DFT results

| crystal | space group | system | theory | remark | result | expt. |
|---|---|---|---|---|---|---|
| P-4m2 AlInAs₂(100) [zincblende (110)]/P6₃/mmc InSe(0001) interface | - | - | r2SCAN+rVV10 | - | ideal work of separation (W_sep) 0.207 J/m^2; shortest interatomic distance across the interface 3.44 Å; dipole potential step across the interface 0.00201 eV | - |
| Bi2 Mg2 Na1 Rb1 | P4mm | - | GGA-PBEsol | - | bulk modulus K 18 GPa | - |
| Mo3RuIrPt | Amm2 | at 16 GPa | r2SCAN meta-GGA | - | maximum distance from Pt to its first-shell neighbors 2.789 Å; volume change -4.614 % | - |
| Cd1 I1 | P-3m1 | - | r2SCAN+rVV10 | - | magnetization M 0.00 Bohr magnetons per atom | - |
| Co6 Pt1 Y12 | Im-3 | - | r2SCAN meta-GGA | - | plasma frequency 1.59 eV; rms Fermi velocity ⟨v_F²⟩^(1/2) 1.68 ×10⁵ m/s; product of resistivity and mean free path 37.1 ×10⁻¹⁶ Ω m²; transport spin polarisation -2 % | - |
| AgPt2F11 | I4/mcm | - | HSE06 hybrid DFT | - | theoretical smallest valence-to-conduction band separation at the same k-point 0.75 eV | - |
| Ag8 Ba2 S7 | Pmn2₁ | - | r2SCAN meta-GGA | - | Vzz at the Ba nucleus -3.08 ×10²¹ V/m²; quadrupole asymmetry parameter for barium 0.41; magnitude of the Ba quadrupole coupling constant 17.5 MHz; highest ν_NQR(Ba) 9.01 MHz | - |
| Au3 Ge1 P7 | P2₁/m | - | r2SCAN+SOC | The undoped crystal's own electrons and holes change the coefficient by 10 μV/K or more up to 10²⁰ per cm³ at 300 K, up to 10²¹ at 600 K and up to 10²¹ at 900 K, and the second set's often at heavier doping and lower temperature too. Those values hang on the overlap, and on giving electrons and holes the same relaxation time. r2SCAN can close a real gap. HSE06 gives these bands no gap | smallest eigenvalue of the σ/τ tensor at zero doping and 300 K 11 ×10¹⁸ per Ω m s; smallest eigenvalue of the σ/τ tensor at zero doping and 600 K 13 ×10¹⁸ per Ω m s; smallest eigenvalue of the σ/τ tensor at zero doping and 900 K 15 ×10¹⁸ per Ω m s | - |
| Ba2 Ga1 Pd2 | Immm | - | r2SCAN meta-GGA | - | resistivity–mean free path product along the worst axis 59.4 ×10⁻¹⁶ Ω m² | - |
| RbKCoCl4 | P21/m | - | r2SCAN+U+rVV10 | - | Curie-Weiss temperature θCW -4.3 K | - |
| R-3m Bi4Se3(0001) on P42/mnm GeO2(100) | - | - | r2SCAN+rVV10 | - | shortest interatomic distance across the interface 2.95 Å; dipole potential step across the interface -1.29 eV | - |
| WSeS | P-3m1 | W vacancy, in the growth that favours it most | r2SCAN+rVV10 with HSE06 band edges | - | charge-state -4 formation energy (EF at the VB maximum) 8.38 eV | - |
| Si₀.₈Ga₀.₂O₁.₃₈N₀.₃₅/4H-SiC | - | - | dielectric-dependent PBE0 | a learned potential made the glass | theoretical gate dielectric bandgap 6.793 eV | - |
| Cu1 Rh2 Te4 | Fd-3m | - | HSE06 hybrid DFT | - | theoretical band-gap energy 0.00 eV | - |
| B2 Gd1 K3 O6 | Pnnm | Gd-155 Mossbauer data | r2SCAN meta-GGA | - | Gd Mössbauer isomer shift with respect to a source in SmPd₃ 0.53 mm/s; e²qQ for Gd 0.64 mm/s; Vzz at the Gd nucleus 1.46 ×10²¹ V/m²; quadrupole asymmetry parameter for gadolinium 0.73 | - |
| Mo1 Nb12 Sn3 | Pmmm | - | r2SCAN meta-GGA | - | imaginary part of the dielectric constant due to interband transitions at 3 eV 19; imaginary part of the dielectric constant due to interband transitions at 5 eV 11 | - |
| C₃₈H₃₂O₄Si₄ | P-1 | - | r2SCAN+rVV10 | - | average H Bader charge 0.05 e; average Si Bader charge 3.16 e; average C Bader charge -0.19 e; average O Bader charge -1.69 e | - |
| antifluorite beryllium carbide | - | - | B3LYP | - | effective isotropic shear modulus μ 238 GPa; Young's modulus (isotropic average) 517 GPa; effective isotropic Poisson ratio 0.0857; c11 607 GPa; c12 8.3 GPa; c13 8.3 GPa | Young's modulus = 314.4 GPa (CaF2 type), Poisson's ratio = 0.1 (ceramic, 298 K, hot pressed, 92% dense, 90-96% pure) |
| Hf2Ni3Sn2 | R3m | - | r2SCAN meta-GGA | - | average Bader volume per Hf atom 14.3 Å3; average Bader volume per Ni atom 15.1 Å3; average Bader volume per Sn atom 21.5 Å3 | - |
| Pd5 Sb3 Sr2 | Ibam | - | r2SCAN meta-GGA | - | resistivity–mean free path product along the worst axis 31.3 ×10⁻¹⁶ Ω m² | - |
| O2 Sb1 Y2 | I4/mmm | - | r2SCAN meta-GGA | - | Vzz at the Y nucleus 5.32 ×10²¹ V/m²; quadrupole asymmetry parameter for yttrium 0.00; Vzz at the Sb nucleus -37.4 ×10²¹ V/m²; quadrupole asymmetry parameter for antimony 0.00; magnitude of the Sb quadrupole coupling constant 491 MHz; highest ν_NQR(Sb) 147 MHz | - |
| Co3 Nb1 O8 | Cc | - | HSE06 hybrid DFT | - | theoretical smallest valence-to-conduction band separation at the same k-point 2.23 eV | - |
| Be2 N3 P1 | Cmc2₁ | - | GW (G0W0@r2SCAN) | - | theoretical band-gap energy 7.19 eV | - |
| half-Heusler LuNiBi | F-43m | - | r2SCAN meta-GGA | - | bulk modulus K 93 GPa | - |
| Cs1 F1 H1 I1 | Cm | - | r2SCAN+rVV10 | - | m* of holes at 12° from the c-axis 1.8 m₀; hole effective mass mh* at 12° from the (100) normal 4.5 m₀; b-axis hole effective mass 4.7 m₀ | - |
| O8 P1 Sr3 V1 | R3m | at a pressure of 5 GPa | HSE06 hybrid DFT | - | minimum optical phonon frequency ω_min at the Γ point (imaginary modes negative) -55.39 cm⁻¹ | - |
| Cu1 O6 Sr2 Ta1 | Fm-3m | - | r2SCAN meta-GGA | - | ΔE_hull 29 meV/atom; cohesive energy of the solid 5.88 eV per atom; crystallographic density Dx 7.02 g/cm3; formation energy E_f calculated with spin–orbit coupling (SOC) -2.635 eV per atom | - |
| CaGa2S4 | Fddd | Ga on S's site, site 32h at 0.0 0.34 0.5 | HSE06 hybrid DFT | further charges may be stable | (2-/3-) level relative to the valence band maximum 3.88 eV; (2-/3-) level's depth below the conduction band minimum 0.07 eV | - |
| O6 Si2 Sn1 | C2 | - | GGA-PBEsol | - | E_f -2.37 eV per atom | - |
| Au2 Ga2 In1 | P2₁/m | - | r2SCAN meta-GGA | - | N_5d(EF) of Au in states/(eV·Au atom) 0.072; N_5s(EF) of In in states/(eV·In atom) 0.082; N_5p(EF) of In in states/(eV·In atom) 0.31; N_4s(EF) of Ga in states/(eV·Ga atom) 0.079; N_4p(EF) of Ga in states/(eV·Ga atom) 0.27 | - |
| FeSn2 | Fddd | - | r2SCAN meta-GGA | - | theoretical band-gap energy 0.00 eV | - |
| Ca3 Fe1 N3 | P6₃/m | evaluated at temperature T = 300 K | r2SCAN meta-GGA | - | lattice thermal conductivity along the a axis within a single 100 nm grain 3.4 W/(m·K); κL along b in a single 100 nm grain 3.4 W/(m·K); c-axis lattice thermal conductivity of a single 100 nm grain 5.3 W/(m·K) | - |